ZnCd$_{2}$Ge$_{3}$As$_{6}$ (C2, #5)
functional: PET-MAD-S 1.6 (machine-learned potential)
conventional cell volume: 587.3 Å³
number of atoms in the cell: 24
volume per atom: 24.47 Å³

Al$_{2}$BN$_{3}$ (Cmc2$_{1}$, #36)
functional: r2SCAN
conventional cell volume: 209.3 Å³
number of formula units Z: 4

TaNb$_{2}$Sn (P4$_{2}$/mmc, #131)
functional: r2SCAN
conventional cell volume (8 atoms): 148.9 Å³

MgHfSi (P6$_{3}$/mmc, #194)
functional: PBE
conventional cell volume (Z = 2): 107.1 Å³

AgCu$_{7}$O$_{4}$ (P2/m, #10)
functional: WC
conventional cell volume (Z = 1): 158.2 Å³
volume per atom: 13.18 Å³

RbIn$_{3}$C$_{5}$ (Amm2, #38)
functional: PBEsol
conventional cell volume (18 atoms): 472.5 Å³

ordered In$_{0.2}$Al$_{0.8}$P (R3m, #160)
functional: GFN1-xTB (tight binding)
conventional cell volume (hexagonal axes, 30 atoms): 674.3 Å³

Pb$_{6}$S$_{2}$SeTe$_{3}$ (C2/m, #12)
functional: PBEsol
conventional cell volume: 715.8 Å³
number of atoms in the cell: 24

LiAl3Cr2O8 (Imm2)
functional: r2SCAN+U
conventional cell volume: 262.4 Å³
number of formula units Z: 2

CsCl-type CoTi
functional: r2SCAN
conventional cell volume: 26.72 Å³
number of formula units Z: 1

InGa4PBi4 (R3m)
functional: PBEsol
conventional cell volume (hexagonal axes): 913.9 Å³
number of atoms in the cell: 30

Hf$_{4}$NiPd$_{7}$Pb$_{4}$ (P$\bar{4}$3m, #215)
functional: r2SCAN+rVV10
conventional cell volume (16 atoms): 285.3 Å³
volume per atom: 17.83 Å³

NaSnSb (R$\bar{3}$m, #166)
functional: r2SCAN
conventional cell volume (hexagonal axes, Z = 6): 576.2 Å³

cubic aluminum arsenide
functional: PBE
conventional cell volume (Z = 4): 188.5 Å³

Hf$_{3}$ZrO$_{8}$ (C2/m, #12)
functional: PET-OMAD-S+D3(BJ) (machine-learned potential)
conventional cell volume: 295.2 Å³
number of formula units Z: 2
volume per atom: 12.30 Å³

LiTlDyCl5 (C2/c)
functional: r2SCAN+rVV10
conventional cell volume (Z = 4): 901.8 Å³